Simulation summary

When Mn replacing Si in silicon disulfide in P21/c is calculated with HSE, the transition level ε(+/0) measured from the VBM is 0.15 eV, the transition level ε(+/0) measured down from the CBM is 3.93 eV, the transition level ε(0/-) measured from the VBM is 1.36 eV, the transition level ε(0/-) measured down from the CBM is 2.72 eV, the transition level ε(-/2-) measured from the VBM is 2.69 eV and the transition level ε(-/2-) measured down from the CBM is 1.40 eV.
We ran r²SCAN with HSE06 band edges on Cl replacing O in Bi3Ga5O12 in Ia-3d and found that its transition level ε(+/-) measured from the VBM is 3.39 eV and its transition level ε(+/-) measured down from the CBM is 1.01 eV.
When Br replacing S in Zn4(P2S6)3 in C2/m (crystallographic position 8j, x/a = 0.08, y/b = 0.35, z/c = 0.34) is calculated with HSE, the transition level ε(+/0) measured from the VBM is 1.60 eV, the transition level ε(+/0) measured down from the CBM is 1.17 eV, the transition level ε(0/-) measured from the VBM is 1.70 eV and the transition level ε(0/-) measured down from the CBM is 1.07 eV.
We ran HSE on Al on Be's site in ZnBeSe2 in I-42d and found that its transition level ε(+/-) measured from the VBM is 3.16 eV and its transition level ε(+/-) measured down from the CBM is 0.45 eV.
When interstitial H in BaY2Te4 in Pnma is calculated with DD-RSH-CAM, the transition level ε(+/-) measured from the VBM is 0.86 eV and the transition level ε(+/-) measured down from the CBM is 0.73 eV.
When a Sn-on-Mg antisite in MgSn2O3 in Pnma is calculated with HSE, the transition level ε(2+/0) measured from the VBM is 0.60 eV and the transition level ε(2+/0) measured down from the CBM is 1.02 eV.
When Y replacing Zr adjacent to Al replacing Hf in HZO in Pc (ordered alloy structure) is calculated with PBE0 (remark: the host may rearrange around Al_Hf–Y_Zr(0)), the transition level ε(0/2-) measured from the VBM is 1.87 eV.
We ran HSE on Li replacing Ca in huntite CaMg3(CO3)4 (remark: further charges may be stable) and found that its transition level ε(0/-) measured from the VBM is 0.68 eV and its transition level ε(0/-) measured down from the CBM is 6.35 eV.